Sc₂Zr₃Pt₃ (P6₃/mcm, hexagonal) / DFT (r2SCAN) / net magnetization 0.00 Bohr magnetons per atom
PdCoO₂(0001) on CaO(100) / r2SCAN+rVV10 / shortest interfacial contact distance 2.22 Å / interface dipole barrier 2.61 eV
CsCl-type ScCu / DFT (r2SCAN) / formation energy per atom -0.27 eV per atom
Nb₂SnC MAX phase (P6₃/mmc, hexagonal), neutral carbon vacancy (VC), C-rich limit / DFT (r2SCAN) / formation energy before geometry optimization 2.19 eV / change in total magnetic moment 0.0 Bohr magnetons
ScPoI (Pmmn) / r2SCAN+rVV10 shifted to the HSE06 gap / real part of the refractive index for E ∥ a at 589 nm 3.52 / index of refraction along b at a wavelength of 589 nm 4.14 / n (E ∥ c, λ = 589 nm) 3.08
KHg2InF8 (P-1) / r2SCAN + SOC / valence-band spin-splitting energy 0.00 meV / linear-in-k valence-band spin-splitting parameter 0.00 eV Å / conduction band spin-splitting energy 0.00 meV / conduction-band spin-splitting constant α 0.00 eV Å
Ni₅Ge₃(001) on BP(111)B / r2SCAN+rVV10 (remark: this method failed a lab check: work of separation) / work of interfacial separation 3.21 J/m^2
Nb₂PtAl₃ (P6₃/mmc, hexagonal) / PET-MAD-S 1.6 (machine-learned potential) / softest optical mode frequency at q = 0 (negative if unstable) 75.35 cm⁻¹
MgZr₂Ni₂ (P4/mbm, tetragonal) / DFT (r2SCAN) / ε2 at 0.5 eV excluding the intraband (Drude) term 84 / ε2 at 0.75 eV excluding the intraband (Drude) term 59 / ε2 at 1 eV excluding the intraband (Drude) term 35 / ε2 at 1.25 eV excluding the intraband (Drude) term 33 / ε2 at 1.5 eV excluding the intraband (Drude) term 23 / ε2 at 2 eV excluding the intraband (Drude) term 20
BeCr₂S₄(3 1 0) (Fd3̄m, cubic) / DFT (r2SCAN) / γ_surf 1.02 J/m^2
Ca₅Au₄Ga (P4/mmm, tetragonal) / DFT (r2SCAN) / L* value 77 / CIELAB a* 9 / b* value 10 / colour coordinate C* (CIELAB) 14
SrMgTe₂ (R3̄m, rhombohedral) / hybrid DFT (HSE06) / calculated smallest valence-to-conduction band separation at the same k-point 2.89 eV / calculated fundamental gap including spin–orbit effects 2.23 eV / calculated lowest direct bandgap including spin-orbit interaction 2.64 eV